N<sub>2</sub>WZr (P-6m2) | MACE-MPA-0 (machine-learned potential) | unit cell volume 44.23 Å³ | number of atoms in the cell 4 | volume per atom 11.06 Å³
As<sub>12</sub>Ga<sub>4</sub>K<sub>3</sub>Mn<sub>12</sub>Na<sub>4</sub>Te<sub>4</sub> (P-3m1) | r2SCAN | unit cell volume 978.1 Å³ | number of atoms in the cell 39 | volume per atom 25.08 Å³
Eu2HfO4Cl2 (I4/mmm) | r2SCAN | unit cell volume (Z = 2) 287.1 Å³ | volume per atom 15.95 Å³
Cu (Fm-3m) | GFN1-xTB (tight binding) | unit cell volume 55.84 Å³ | number of atoms in the cell 4 | volume per atom 13.96 Å³